monoclinic K₂Bi₈Se₁₃ in C2/m, at a temperature of 300 K / r²SCAN+rVV10 / cubic anharmonic force as a percentage of the harmonic force at classical thermal displacements: 21 / 4ph percentage of the scattering rate of heat-carrying modes: 7 / off-diagonal contribution to lattice thermal conductivity in percent: 24
L10 MnPd, at a temperature of 300 K / r²SCAN / cubic anharmonic force as a percentage of the harmonic force at classical thermal displacements: 16 / 4ph percentage of the scattering rate of heat-carrying modes: 12 / off-diagonal contribution to lattice thermal conductivity in percent: 0.00
tetragonal BaGd₂PtO₅ in P4/mbm, at a temperature of 300 K / r²SCAN / cubic anharmonic force as a percentage of the harmonic force at classical thermal displacements: 16 / 4ph percentage of the scattering rate of heat-carrying modes: 9 / off-diagonal contribution to lattice thermal conductivity in percent: 15
Gd2TiO5 in Pnma, at 600 K / r²SCAN / cubic anharmonic force as a percentage of the harmonic force at classical thermal displacements: 20 / 4ph percentage of the scattering rate of heat-carrying modes: 7 / off-diagonal contribution to lattice thermal conductivity in percent: 20